First-principles data

We ran r2SCAN+rVV10 on rhombohedral C9H12F9OP in R3c, rhombohedral and found that its electric field gradient Vzz at P is -0.50 ×10²¹ V/m², its ηQ(P) is 0.00, its electric field gradient Vzz at O is 7.83 ×10²¹ V/m², its ηQ(O) is 0.00, its O quadrupolar coupling constant CQ (absolute value) is 4.85 MHz and its O NQR frequency ν_NQR (highest line) is 1.45 MHz.
We ran r2SCAN on CsKNi(CN)4 in C2/c and found that its electric field gradient Vzz at Cs is 4.15 ×10²¹ V/m², its ηQ(Cs) is 0.55, its Cs quadrupolar coupling constant CQ (absolute value) is 0.344 MHz, its Cs NQR frequency ν_NQR (highest line) is 0.071 MHz, its electric field gradient Vzz at K is 1.14 ×10²¹ V/m² and its ηQ(K) is 0.71.
When W2CoRh5 in Amm2 is calculated with r2SCAN, the electric field gradient Vzz at Co is -1.55 ×10²¹ V/m², the ηQ(Co) is 0.96, the Co quadrupolar coupling constant CQ (absolute value) is 15.8 MHz and the Co NQR frequency ν_NQR (highest line) is 3.04 MHz.
We ran r2SCAN+rVV10 on monoclinic Tl2TeSe4 in C2/m, monoclinic and found that its electric field gradient Vzz at Tl is -5.70 ×10²¹ V/m², its ηQ(Tl) is 0.04, its electric field gradient Vzz at Te is -99.5 ×10²¹ V/m², its ηQ(Te) is 0.01, its electric field gradient Vzz at Se is 45.5 ×10²¹ V/m² and its ηQ(Se) is 0.73.
When tetragonal YNi4Cu8 in I4/mmm, tetragonal is calculated with r2SCAN, the electric field gradient Vzz at Y is 1.88 ×10²¹ V/m², the ηQ(Y) is 0.00, the electric field gradient Vzz at Ni is -2.57 ×10²¹ V/m², the ηQ(Ni) is 0.73, the Ni quadrupolar coupling constant CQ (absolute value) is 10.1 MHz and the Ni NQR frequency ν_NQR (highest line) is 5.46 MHz.
We ran r2SCAN on Cs2Pb(CO3)2 in R-3m and found that its electric field gradient Vzz at C is 2.89 ×10²¹ V/m², its ηQ(C) is 0.00, its electric field gradient Vzz at O is -12.9 ×10²¹ V/m², its ηQ(O) is 0.95, its O quadrupolar coupling constant CQ (absolute value) is 7.99 MHz and its O NQR frequency ν_NQR (highest line) is 2.13 MHz.
We ran r2SCAN on orthorhombic EuCoAs2 in Cmcm, orthorhombic and found that its electric field gradient Vzz at Eu is -2.69 ×10²¹ V/m², its ηQ(Eu) is 0.25, its Eu quadrupolar coupling constant CQ (absolute value) is 58.8 MHz, its Eu NQR frequency ν_NQR (highest line) is 17.4 MHz, its electric field gradient Vzz at Co is -2.71 ×10²¹ V/m² and its ηQ(Co) is 0.25.
We ran r2SCAN on Mg5PdAg2 in Pbam and found that its electric field gradient Vzz at Pd is -0.86 ×10²¹ V/m², its ηQ(Pd) is 0.87, its Pd quadrupolar coupling constant CQ (absolute value) is 13.7 MHz, its Pd NQR frequency ν_NQR (highest line) is 3.69 MHz, its electric field gradient Vzz at Ag is 2.55 ×10²¹ V/m² and its ηQ(Ag) is 0.38.
We ran r2SCAN on orthorhombic VW2Mo in Immm, orthorhombic and found that its electric field gradient Vzz at V is 0.68 ×10²¹ V/m², its ηQ(V) is 0.81, its V quadrupolar coupling constant CQ (absolute value) is 0.861 MHz, its V NQR frequency ν_NQR (highest line) is 0.171 MHz, its electric field gradient Vzz at W is -4.88 ×10²¹ V/m² and its ηQ(W) is 0.99.
We ran r2SCAN on tetragonal Gd2Zn2SbAsO2 in P4mm, tetragonal and found that its electric field gradient Vzz at O is -0.25 ×10²¹ V/m², its ηQ(O) is 0.33, its O quadrupolar coupling constant CQ (absolute value) is 0.158 MHz and its O NQR frequency ν_NQR (highest line) is 0.046 MHz.
When BaCoV2O8 in P-3 is calculated with r2SCAN+U, the electric field gradient Vzz at Ba is -4.32 ×10²¹ V/m², the ηQ(Ba) is 0.00, the Ba quadrupolar coupling constant CQ (absolute value) is 24.7 MHz, the Ba NQR frequency ν_NQR (highest line) is 12.3 MHz, the electric field gradient Vzz at Co is 14.2 ×10²¹ V/m² and the ηQ(Co) is 0.00.
We ran r2SCAN on Mn3RhSe6 in R3 and found that its electric field gradient Vzz at Rh is -0.52 ×10²¹ V/m² and its ηQ(Rh) is 0.00.
We ran r2SCAN on monoclinic Ca3Mg2Au4 in C2/m, monoclinic and found that its electric field gradient Vzz at Mg is -0.76 ×10²¹ V/m², its ηQ(Mg) is 0.77, its Mg quadrupolar coupling constant CQ (absolute value) is 3.65 MHz and its Mg NQR frequency ν_NQR (highest line) is 1.00 MHz.
When V8MoCr2 in C2/m is calculated with r2SCAN, the electric field gradient Vzz at Mo is -1.41 ×10²¹ V/m², the ηQ(Mo) is 0.10, the Mo quadrupolar coupling constant CQ (absolute value) is 0.748 MHz, the Mo NQR frequency ν_NQR (highest line) is 0.224 MHz, the electric field gradient Vzz at Cr is -0.80 ×10²¹ V/m² and the ηQ(Cr) is 0.05.
We ran r2SCAN on cubic Mg3Rh2Ga in Fd-3m, cubic and found that its electric field gradient Vzz at Mg is -2.25 ×10²¹ V/m², its ηQ(Mg) is 0.31, its Mg quadrupolar coupling constant CQ (absolute value) is 10.8 MHz, its Mg NQR frequency ν_NQR (highest line) is 3.18 MHz, its electric field gradient Vzz at Rh is -4.71 ×10²¹ V/m² and its ηQ(Rh) is 0.00.
When La4NiTe3 in Cmmm is calculated with r2SCAN+rVV10, the electric field gradient Vzz at Ni is -8.59 ×10²¹ V/m², the ηQ(Ni) is 0.39, the Ni quadrupolar coupling constant CQ (absolute value) is 33.6 MHz and the Ni NQR frequency ν_NQR (highest line) is 17.2 MHz.